First-principles data

[DFT-PBEsol] intermetallic RuCu3Al6 [No. 156]: cell volume (Z = 1) = 147.7 Å³